Calculated properties

Se1 Th1 in Fm-3m / DFT-PBEsol / magnetic moment: 0.00 μB per formula unit